Calculated properties

We ran DFT-PBEsol on RuIr (space group P-6m2) and found that its cell volume (2 atoms) is 27.35 Å³.